r²SCAN+rVV10 with HSE06 band edges gives cubic InSb(110) with a cubic ScSe(100) overlayer (remark: this method failed a lab check: a barrier's change between two metals on one substrate) a Schottky barrier Φn of 0.145 eV and a Schottky barrier Φp of -0.0566 eV.
r²SCAN with HSE06 band edges predicts that Ti2Pd3 on GaP(110) (remark: this method failed its lab check) has a Schottky barrier Φn of 1.16 eV and a Schottky barrier Φp of 1.07 eV.
r²SCAN with HSE06 band edges gives GaSb(100) covered by Y₃Ge₅ (remark: this method failed a lab check: a barrier's change between two contacts on one III–V crystal; this method failed a lab check: a barrier's change between two nitrides or other such compounds on Si or Ge) a Schottky barrier Φn of 0.09 eV and a Schottky barrier Φp of 0.45 eV.
r²SCAN+rVV10 with HSE06 band edges predicts that GaSe monolayer contacted by TiTe₂ (remark: this method failed a lab check: a barrier's change between two contacts, against spectra) has a Schottky barrier Φn of 1.55 eV and a Schottky barrier Φp of 1.44 eV.
r²SCAN with HSE06 band edges predicts that GaAs(100) covered by ZrSi (remark: this method failed a lab check: a barrier's change between two contacts on one III–V crystal; this method failed a lab check: a barrier's change between two nitrides or other such compounds on Si or Ge) has a Schottky barrier Φn of 0.65 eV and a Schottky barrier Φp of 0.58 eV.
r²SCAN with hybrid band edges gives a-Hf₀.₇Nb₀.₃O₁.₅₆N₀.₃₉ on top of GaN (remark: a learned potential made the glass; this method failed a lab check: barrier for electrons) an electron barrier height of 0.779 eV.
r²SCAN with HSE06 band edges predicts that O-terminated diamond(100) covered by Zr₂Ga (remark: this method failed its lab check) has a Schottky barrier Φn of 2.96 eV and a Schottky barrier Φp of 2.34 eV.
r²SCAN+rVV10 with HSE06 band edges gives NiAl(110)/AlF₃(101̄0) a Schottky barrier Φn of 2.29 eV.
r²SCAN+rVV10 with HSE06 band edges predicts that rhombohedral RbTbSe₂(101̄4) with a C49 ZrSi₂(021) overlayer (remark: this method failed a lab check: a barrier's change between two metals on one substrate; 4f levels left out) has a Schottky barrier Φn of 1.40 eV and a Schottky barrier Φp of 1.14 eV.
r²SCAN with HSE06 band edges gives Ni2In3 on Ge(001) (remark: this method failed its lab check) a Schottky barrier Φn of 0.63 eV and a Schottky barrier Φp of 0.03 eV.
r²SCAN with HSE06 band edges predicts that BP(110) covered by Zr₅Si₃ (remark: this method failed a lab check: a barrier's change between two contacts on one III–V crystal; this method failed a lab check: a barrier's change between two nitrides or other such compounds on Si or Ge) has a Schottky barrier Φn of 1.31 eV and a Schottky barrier Φp of 0.636 eV.
r²SCAN with HSE06 band edges predicts that ZnO(0001) covered by Au₂Bi (remark: this method failed its lab check) has a Schottky barrier Φn of 0.19 eV and a Schottky barrier Φp of 2.31 eV.
r²SCAN with HSE06 band edges predicts that GaN(0001) covered by ScCo (remark: this method failed its lab check) has a Schottky barrier Φn of 0.87 eV and a Schottky barrier Φp of 2.28 eV.
r²SCAN with HSE06 band edges gives Si(100) covered by Lu₅Si₃, with N segregation (remark: this method failed its lab check) a Schottky barrier Φn of 0.19 eV and a Schottky barrier Φp of 0.93 eV.
r²SCAN with HSE06 band edges predicts that β-Ga₂O₃(001) covered by Pd₂B (remark: this method failed its lab check) has a Schottky barrier Φn of 0.51 eV and a Schottky barrier Φp of 3.68 eV.
r²SCAN with HSE06 band edges predicts that InAlP₂(001) covered by Bi (remark: this method failed a lab check: a barrier's change between two contacts on one III–V crystal; this method failed a lab check: a barrier's change between two nitrides or other such compounds on Si or Ge) has a Schottky barrier Φn of 1.16 eV and a Schottky barrier Φp of 1.07 eV.
r²SCAN+rVV10 with HSE06 band edges predicts that rhombohedral YOF(0001) with a cubic BaNbO₃(111) overlayer (remark: this method failed a lab check: a barrier's change between two metals on one substrate) has a Schottky barrier Φn of 1.67 eV and a Schottky barrier Φp of 4.99 eV.
r²SCAN+rVV10 with HSE06 band edges predicts that Ru(0001)/SnO₂(110) has a Schottky barrier Φn of 0.05 eV.
Experiment gives Ir on Ge a Schottky barrier for electrons of 0.42 eV (300 K, n-type, highest reported value). r²SCAN with HSE06 band edges predicts that Ir on Ge(111) has a Schottky barrier Φn of 0.66 eV and a Schottky barrier Φp of 0.00 eV.
r²SCAN+rVV10 with HSE06 band edges predicts that tetragonal BaTiO₃(100) with a hexagonal WN(101̄2) overlayer (remark: this method failed a lab check: a barrier's change between two metals on one substrate) has a Schottky barrier Φn of 0.24 eV and a Schottky barrier Φp of 3.04 eV.
r²SCAN+rVV10 with HSE06 band edges gives W(110)/Hf-terminated SrHfO₃(010) a Schottky barrier Φn of 2.11 eV.
r²SCAN with HSE06 band edges predicts that WIr3 on GaN(000-1) (remark: this method failed its lab check) has a Schottky barrier Φn of 2.59 eV and a Schottky barrier Φp of 0.56 eV.
HSE06 gives Ni in place of Pt at the interface of PtSi(110) on Si(111) (1.3×10¹⁴ per cm²) (remark: an idealized interface; the same calculation in r2SCAN failed its lab check) an electron injection barrier at the contact of 0.57 eV and a p-type Schottky barrier height of 0.58 eV.
r²SCAN+rVV10 with HSE06 band edges gives cubic Ag₂O(110) with a TiSi₂(001) (Cmcm) overlayer (remark: this method failed a lab check: a barrier's change between two metals on one substrate) a Schottky barrier Φn of 0.08 eV and a Schottky barrier Φp of 0.95 eV.
r²SCAN+rVV10 with HSE06 band edges predicts that orthorhombic SrCaSn(001) with a face-centered cubic Pt(111) overlayer (remark: this method failed a lab check: a barrier's change between two metals on one substrate) has a Schottky barrier Φn of 0.670 eV and a Schottky barrier Φp of -0.0506 eV.
r²SCAN+rVV10 with HSE06 band edges predicts that monoclinic Y₂Si₂O₇(110) with a tetragonal CoPt(100) overlayer (remark: this method failed a lab check: a barrier's change between two metals on one substrate) has a Schottky barrier Φn of 2.17 eV and a Schottky barrier Φp of 4.44 eV.
r²SCAN+rVV10 with HSE06 band edges gives zinc-blende BN(110) with a cubic TiN(100) overlayer (remark: this method failed a lab check: a barrier's change between two metals on one substrate) a Schottky barrier Φn of 1.73 eV and a Schottky barrier Φp of 4.06 eV.
r²SCAN+rVV10 with HSE06 band edges predicts that monoclinic SrSiO₃(101̄) with a hexagonal Hf(0001) overlayer (remark: this method failed a lab check: a barrier's change between two metals on one substrate) has a Schottky barrier Φn of 0.92 eV and a Schottky barrier Φp of 5.54 eV.
r²SCAN+rVV10 with HSE06 band edges predicts that cubic K₂Se(111) with a tetragonal MnAl(101) overlayer (remark: this method failed a lab check: a barrier's change between two metals on one substrate) has a Schottky barrier Φn of 2.21 eV and a Schottky barrier Φp of 0.754 eV.
r²SCAN gives the interface between CoSi₂(110) and Si(110) (remark: an idealized interface; this method failed its lab check) an electron injection barrier at the contact of 0.33 eV and a p-type Schottky barrier height of 0.45 eV.
r²SCAN with HSE06 band edges gives Ta2C on CdSe(000-1) (remark: this method failed its lab check) a Schottky barrier Φn of 0.02 eV and a Schottky barrier Φp of 1.40 eV.
r²SCAN+rVV10 with HSE06 band edges gives Fm-3m PaN(100) on Fdd2 Ag2O3(010) (remark: this method failed a lab check: a barrier's change between two metals on one substrate) a Schottky barrier Φn of 0.36 eV and a Schottky barrier Φp of 1.34 eV.